Calculated properties

When F2Li3MnO2 [Cmmm] is calculated with r2SCAN meta-GGA, the magnetic transition temperature from mean-field theory (MFT) is 258 K, the paramagnetic Curie temperature θp is -270 K, the energy width of the spin-wave spectrum is 33 meV and the fastest spin-wave speed is 14 km/s.
We ran HSE06+SOC on holes in the valence band of BCa2HN2 [Pnma] and found that its thermoelectric power (TEP) at 600 K with doping of 1e+18 per cubic centimetre is 682 μV K⁻¹, its thermoelectric power (TEP) at 600 K with doping of 1e+19 per cubic centimetre is 484 μV K⁻¹, its thermoelectric power (TEP) at 600 K with doping of 1e+20 per cubic centimetre is 296 μV K⁻¹ and its thermoelectric power (TEP) at 600 K with doping of 1e+21 per cubic centimetre is 139 μV K⁻¹.
When alpha-O5SV (at 600 K) is calculated with r2SCAN+U+rVV10, the cubic anharmonicity of the forces at classical thermal amplitudes as a percentage of the harmonic term is 18, the percent of heat-carrying phonon scattering due to four-phonon processes is 22 and the coherence contribution to lattice thermal conductivity in percent is 7.
We ran r2SCAN meta-GGA on Ca2Ga3Zn5 [Ibam] and found that its incompressibility is 66 GPa.
When PaPt6In [P4/mmm] is calculated with r2SCAN meta-GGA, the interband ε2 at 3 eV is 22 and the interband ε2 at 5 eV is 13.
We ran r2SCAN meta-GGA on BS4Y5 [I4/m] and found that its interband ε2 at 0.5 eV is 22, its interband ε2 at 0.75 eV is 6.6, its interband ε2 at 1 eV is 4.9, its interband ε2 at 1.25 eV is 4.0, its interband ε2 at 1.5 eV is 7.0 and its interband ε2 at 2 eV is 6.5.
When Cu2Mg3Zn7 [R-3m] is calculated with r2SCAN meta-GGA, the absorption cross section per particle volume (C_abs/V) for a small sphere immersed in water, 400 to 700 nm is 9.6 μm²/μm³ and the absorption cross section per particle volume (C_abs/V) for a small sphere immersed in water, 700 to 1350 nm is 2.2 μm²/μm³.
We ran r2SCAN meta-GGA on CoMg3Sc4 [P4/mmm] and found that its ρ is 3.01 g cm⁻³, its decomposition energy (negative if stable) is 14 meV per atom, its E_coh is 3.37 eV/atom and its density of states at the Fermi level is 0.57 per eV per atom.
We ran r2SCAN meta-GGA on BCaMgNi3 [P6/mmm] and found that its shear modulus G is 53.7 GPa, its E is 137 GPa, its ν is 0.28, its ρ is 5.05 g cm⁻³, its K is 103 GPa and its universal anisotropy factor AU is 0.50.
We ran r2SCAN meta-GGA on La2O6RhSc [P21/c] and found that its stiffness matrix element C11 is 277 GPa, its stiffness matrix element C12 is 164 GPa, its stiffness matrix element C13 is 120 GPa, its stiffness matrix element C22 is 241 GPa, its stiffness matrix element C23 is 105 GPa and its stiffness matrix element C33 is 326 GPa.
When Cu5Fe [Cmmm] is calculated with DFT (PBEsol), the density of states within about 0.2 eV of the Fermi energy is 0.791 states/eV per atom, the spin polarization P close to the Fermi level is -65.28 % and the maximum atom-resolved spin moment is 2.655 μ_B.
We ran r2SCAN+rVV10 on the rock-salt PaN(110)/rhombohedral GeTe(11-20) interface and found that its shortest film–substrate distance is 2.07 Å and its interface dipole potential is -2.12 eV.
When C3H5BrCuN3S [P21/c] is calculated with r2SCAN+rVV10, the stiffness matrix element C44 is 4.3 GPa, the stiffness matrix element C55 is 8.0 GPa, the stiffness matrix element C66 is 11.2 GPa, the stiffness matrix element C15 is -0.8 GPa, the stiffness matrix element C25 is 0.3 GPa and the stiffness matrix element C35 is -7.6 GPa.
When the point defect V_{Y} in hexagonal O2SY2 (in the growth that favours it most) is calculated with r2SCAN with HSE06 band edges (remark: further charges may be stable), the charge-state +3 formation energy (EF at the VB maximum) is 1.35 eV, the charge-state +2 formation energy (EF at the VB maximum) is 3.31 eV, the charge-state +1 formation energy (EF at the VB maximum) is 3.54 eV, the charge-state 0 formation energy (EF at the VB maximum) is 5.43 eV, the charge-state -1 formation energy (EF at the VB maximum) is 6.49 eV and the charge-state -3 formation energy (EF at the VB maximum) is 8.63 eV.
When the point defect Se_{O} in monoclinic Ga2O3 (site 4i at 0.16 0 0.61, in the growth that favours it most) is calculated with r2SCAN with HSE06 band edges (remark: further charges may be stable), the charge-state +4 formation energy (EF at the VB maximum) is -3.38 eV, the charge-state +3 formation energy (EF at the VB maximum) is -2.00 eV and the charge-state 0 formation energy (EF at the VB maximum) is 2.21 eV.
When ClIPdTe [P-1] is calculated with r2SCAN+rVV10, the area-normalized exfoliation energy is 18.4 meV/Å^2, the layer exfoliation energy (ΔE_exf) is 66 meV per atom and the single-layer ionisation potential is 6.49 eV.
We ran HSE06 hybrid DFT on the point defect Ta_{i} in zinc-blende CdS (remark: further charges may be stable) and found that its (4+/5+) charge transition level above the VBM is 0.46 eV, its (4+/5+) charge transition level below the CBM is 1.64 eV, its (3+/4+) charge transition level above the VBM is 1.07 eV, its (3+/4+) charge transition level below the CBM is 1.03 eV, its (2+/3+) charge transition level above the VBM is 1.37 eV and its (2+/3+) charge transition level below the CBM is 0.74 eV.
We ran r2SCAN, against HSE06's band edges on the point defect C_{O} in MgO6PdSm2 [P21/c] (remark: 4f levels left out) and found that its donor ionization energy is 1.54 eV, its acceptor energy level EA measured from the top of the valence band is 2.71 eV and its deepest defect energy level (above the VBM or below the CBM, whichever is closer) is 1.54 eV.
We ran r2SCAN meta-GGA on Ag3As2O8 [P21/c] and found that its depth of the opposite-spin VBM below the overall VBM is 0.06 eV and its opposite-spin conduction band edge above the CBM is 0.07 eV.
We ran r2SCAN meta-GGA on TaFeRuAl [F-43m] and found that its effective e33 along the optimum direction is 0.56 C m⁻², its highest longitudinal piezoelectric charge constant d is 1.9 pC/N, its maximum shear piezoelectric charge constant is 3.3 pC/N, its magnitude of dh is 0.0 pC/N, its maximum g33 over all directions is 4.2 mV m/N and its largest squared thickness coupling factor is 0.2 %.
When the rhombohedral Bi3Se4(0001)/hexagonal Nd(0001) interface is calculated with r2SCAN+rVV10, the separation work is 2.72 J m-2, the shortest film–substrate distance is 2.74 Å and the work function of the film minus that of the substrate is 1.19 eV.
When Mg3MnTe4 [P-4m2] is calculated with r2SCAN+rVV10 and PBEsol+U, the static relative permittivity is 8.1.
When Br3SbSr3 [Pm-3m] is calculated with HISS, the lowest zone-center optical phonon frequency (negative if imaginary) is 40.17 cm^-1.
When Ni5SiSe2 [I4/mmm] is calculated with r2SCAN+rVV10, the atomic volume is 13.9 Å³/atom.